Simulation summary

Calculations on NaLiAg2S2 (P-4m2) with HSE yield a unit cell volume (6 atoms) of 116.2 Å³ and a volume per atom of 19.37 Å³.